Formula, Space group, Case, Method, Remark, Defect formation energy [eV]
ordered In0.5Ga0.25Al0.25P, #6, "neutral P monovacancy (V_P) (site 3 of 8), supercell size: 32 atoms, reference: pure elements", r2SCAN+D4, -, 4.12
Co3Ag2Cu3, Cm, "neutral Cu vacancy (next to 3 Ag, 5 Co and 4 Cu), 24-atom cell, from the pure elements", DFT (PBEsol), -, 1.34
ordered MoVS2.5Te1.5, #156, "neutral Te monovacancy (v_Te) (site 1 of 3), supercell size: 36 atoms, reference: pure elements", rVV10, -, 1.43
Al3As2Sb, #1, "neutral As monovacancy (V_As) (site 1 of 4), supercell size: 24 atoms, reference: pure elements", DFT (r2SCAN), -, 4.21
RhSn6Ir3S6, R-3, "neutral S vacancy, S-rich", DFT (r2SCAN), -, 3.39
Ca3LaSn12 intermetallic, #123, "neutral La-on-Ca antisite (La_Ca) (site 1 of 2), supercell size: 32 atoms, reference: pure elements", vdW-DF2, doubtful: it includes the strain energy of another functional's geometry, -0.12
Mg8YZn4 intermetallic, #12, "neutral Mg monovacancy (V_Mg) (site 2 of 4), supercell size: 52 atoms, reference: pure elements", DFT (r2SCAN), doubtful, 1.16
zirconium ruthenium tungsten nitride (Zr24RuW7N48), #8, "neutral N monovacancy (V_N), N-rich growth conditions", DFT (r2SCAN), -, 0.43
lanthanum platinum aluminum oxide (LaPtAlO6), #149, "neutral O monovacancy (V_O), supercell size: 27 atoms, reference: pure elements", MACE-MPA-0 (machine-learned potential), -, 1.10
zircon-type tantalum borate, -, "neutral O monovacancy (V_O), O-rich growth conditions", DFT (r2SCAN), -, 6.06
SrPb2O2Cl2, #12, "neutral Pb monovacancy (V_Pb), supercell size: 28 atoms, reference: pure elements", mBEEF, doubtful: it includes the strain energy of another functional's geometry, 4.02
Pd2Ag2Al, I4/mmm, "neutral Pd vacancy, 25-atom cell, from the pure elements", DFT (PBEsol), -, 1.89
ordered In0.125Ga0.25Al0.625P, #6, "neutral Al-on-Ga antisite (Al_Ga) (site 1 of 2), supercell size: 32 atoms, reference: pure elements", DFT-LDA, doubtful: it includes the strain energy of another functional's geometry, -0.42
iridium nickel silicide (Ir3Ni5Si8), #8, "neutral Ir monovacancy (V_Ir) (6-fold site), supercell size: 32 atoms, reference: pure elements", DFT (PBEsol), -, 2.38
ScRh3C, Pm-3m, "neutral Rh-on-Sc antisite, 35-atom cell, from the pure elements", DFT (r2SCAN), -, 4.67
Fe5GaP, P4/mmm, "neutral Fe-on-P antisite, 28-atom cell, from the pure elements", MACE-MPA-0 (machine-learned potential), -, 2.57